DFT results

At the hybrid DFT (HSE06) level, PBr<sub>3</sub> (Pnma, no. 62) shows a theoretical min. direct gap of 4.14 eV and a theoretical SOC-corrected band gap of 3.97 eV.
At the r²SCANh level, red bronze KMo<sub>3</sub>O<sub>9</sub> (after r2SCAN+U structural relaxation) shows a theoretical min. direct gap of 1.09 eV.
At the r²SCAN+rVV10 level, C<sub>12</sub>H<sub>16</sub>N<sub>2</sub>OS (P-1, no. 2) shows a theoretical min. direct gap of 3.33 eV.
At the B3LYP level, Li2O (Fm-3m) shows a theoretical min. direct gap of 7.70 eV.